Within r²SCAN+rVV10 with HSE06 band edges, the Sr2Nb2O7 (010)/RbNdO2 (10-14) heterojunction (remark: 4f levels left out) is found to have a valence-band offset (Sr2Nb2O7 minus RbNdO2) of -1.62 eV and a conduction-band offset (Sr2Nb2O7 minus RbNdO2) of -2.36 eV. P-3m1 La2O2S(0001) on R-3m Al4C3(0001) was studied in r²SCAN+rVV10 with HSE06 band edges, where its valence-band offset (La2O2S minus Al4C3) equals -1.97 eV and its conduction-band offset (La2O2S minus Al4C3) equals -0.03 eV.